Computed values

formula & space group & theory & result \\
\hline
ordered Mg$_{0.75}$Zn$_{0.25}$O & Pmm2 & rigid-ion Morse (force field) & volume of the conventional unit cell (8 atoms) 89.27 Å³ \\
MgNiIn$_4$Al$_4$F$_{30}$ & P-1 & r2SCAN+rVV10 & volume of the conventional unit cell (Z = 1) 468.0 Å³ \\
3R-CaSi$_2$ & - & r2SCAN meta-GGA & volume of the conventional unit cell (hexagonal axes) 201.7 Å³; number of formula units Z 3; volume per atom 22.41 Å³ \\
C$_{11}$H$_{14}$N$_2$O$_6$S & P2$_1$ & r2SCAN+rVV10 & volume of the conventional unit cell (68 atoms) 653.5 Å³ \\
LaLuAl$_2$O$_6$ & P-3m1 & MACE-MPA-0 (machine-learned potential) & volume of the conventional unit cell (Z = 1) 124.8 Å³ \\
4H-ZnS & - & r2SCAN meta-GGA & volume of the conventional unit cell 156.6 Å³; number of atoms in the cell 8 \\
NbC2 & P6/mmm & DFT (PBE) & volume of the conventional unit cell (3 atoms) 55.08 Å³ \\
Ga$_2$TiO$_4$Se & P1 & r2SCAN+U+rVV10 & volume of the conventional unit cell (64 atoms) 873.6 Å³ \\
Sc$_2$NbNi$_9$ & P4/mmm & r2SCAN meta-GGA & volume of the conventional unit cell 146.9 Å³; number of formula units Z 1 \\
PdCdCu$_3$ & C2/c & MACE-MPA-0 (machine-learned potential) & volume of the conventional unit cell 287.1 Å³; number of atoms in the cell 20 \\
PbSiGe$_6$ & Amm2 & DFT (PBE) & volume of the conventional unit cell (16 atoms) 409.3 Å³ \\
MgPtTiO4 & Imma & DFT (PBEsol) & volume of the conventional unit cell (28 atoms) 331.8 Å³; volume per atom 11.85 Å³ \\